First-principles data

MnP-type WP / LDA (VWN) / density of states within about 0.2 eV of the Fermi level 0.401 states/eV per atom
Au4MnHf (space group C2/m), strained +4.5% in shear between [010] and [100] / HSE06 hybrid DFT / density of states within about 0.2 eV of the Fermi level 0.276 states/eV per atom / spin polarisation near the Fermi level 12.84 % / largest spin moment on one atom 4.532 μB / energy relative to the unstrained cell 8.506 meV/atom / shear stress 3.317 GPa
GaSb (space group R-3m), (0001) facet, d_slab = 14.2 Å / r2SCAN meta-GGA / density of states within about 0.2 eV of the Fermi level 0.602 states/eV per atom
Sn3SSe3Te2 (space group P3m1) / r2SCAN+D3(BJ) / density of states within about 0.2 eV of the Fermi level 0.200 states/eV per atom
PdSrSb (space group P-6m2) / HSE06 hybrid DFT / density of states within about 0.2 eV of the Fermi level 0.451 states/eV per atom / mean Fermi velocity 6.552 10⁵ m/s / shear modulus (Hill average) 16.96 GPa / Young's modulus (Hill average) 46.20 GPa / elastic constant C11 108.1 GPa / elastic constant C12 87.12 GPa
Zn2C (space group P63/mmc) / DFT-LDA / density of states within about 0.2 eV of the Fermi level 0.343 states/eV per atom
C2Si3 (space group Imma) / HSE06 hybrid DFT / density of states within about 0.2 eV of the Fermi level 0.116 states/eV per atom
LaGeBi2 (space group P4/mmm) / HSE06 hybrid DFT (remark: doubtful) / density of states within about 0.2 eV of the Fermi level 0.464 states/eV per atom / mean Fermi velocity 8.210 10⁵ m/s
GeTiTe3 (space group R-3) / r2SCAN+D3(BJ) / density of states within about 0.2 eV of the Fermi level 0.623 states/eV per atom / largest spin moment on one atom 0.451 μB
Ni2AuSr2 (space group Immm) / HSE06 hybrid DFT / density of states within about 0.2 eV of the Fermi level 0.339 states/eV per atom
CrV3 (space group Immm) / TM / density of states within about 0.2 eV of the Fermi level 1.228 states/eV per atom / mean Fermi velocity 3.244 10⁵ m/s
SnAu (space group P6/mmm), constrained to the CuSn lattice / HSE03 (remark: doubtful) / density of states within about 0.2 eV of the Fermi level 0.313 states/eV per atom